Simulation summary

Within DFT-LDA, KRbSn$_2$O$_3$ in R$\bar{3}$m, rhombohedral (ε$_{biax}$ = +0.8% in the (0001) plane) (remark: doubtful) is found to have a static k value of 12.9. Ta$_2$W in I4/mmm, tetragonal was studied in PBEsol with the coupling to phonons, where its Sommerfeld coefficient equals 10.08 mJ/(mol K²). Within MACE-MPA-0 (machine-learned potential), a neutral Mg interstitial in MgAg$_6$Zn in P4/mmm, tetragonal (relative to the pure elements, supercell of 32 atoms) is found to have a formation energy of 0.93 eV. CoPtNi in P3m1, trigonal was studied in MACE-MPA-0 (machine-learned potential), where its softest optical mode frequency at q = 0 (negative if unstable) equals 89.00 cm⁻¹.